Sc2SCl2 [P-3m1] by r2SCAN+rVV10 → polarization contrast in reflectance at 633 nm 0 points
Sc5Se4S2 [C2/m] by r2SCAN meta-GGA → polarization contrast in reflectance at 633 nm 12 points, avg. imaginary dielectric constant from band-to-band transitions (800–2500 nm) 8.1, spectrally averaged (700–1350 nm) volume-normalised absorption of a small nanosphere in water 24.2 μm² per μm³, spectrally averaged (400–700 nm) volume-normalised absorption of a small nanosphere in water 9.2 μm² per μm³
ZnHf2S4 [Fd-3m] by r2SCAN meta-GGA → polarization contrast in reflectance at 633 nm 0 points, avg. imaginary dielectric constant from band-to-band transitions (800–2500 nm) 10.2, spectrally averaged (700–1350 nm) volume-normalised absorption of a small nanosphere in water 30.0 μm² per μm³, spectrally averaged (400–700 nm) volume-normalised absorption of a small nanosphere in water 5.3 μm² per μm³